| Formula | Theory | Remark | Result |
|---|---|---|---|
| Fm-3m Li2S (111) on top of Fm-3m CeO2 (111) | r2SCAN+rVV10 | - | work of separation (WoS) 1.29 J/m2; minimum distance across the interface d_min 1.84 Å; dipole-induced potential shift at the interface -1.06 eV |
| I222 Ag2BaSnS4 (010) on top of Fd-3m Ge (111) | r2SCAN+rVV10 | - | work of separation (WoS) 1.18 J/m2; minimum distance across the interface d_min 2.33 Å; dipole-induced potential shift at the interface 0.0855 eV |
| Fm-3m ScS (100) on top of P63/mmc Ti3Al (10-10) | r2SCAN+rVV10 | - | work of separation (WoS) 1.99 J/m2; minimum distance across the interface d_min 2.40 Å; V_CPD -0.748 eV |
| P-3m1 Sb2Te(0001) on F-43m ZnTe(111)B | r2SCAN+rVV10 | this method failed a lab check: work of separation | work of separation (WoS) 0.45 J/m2 |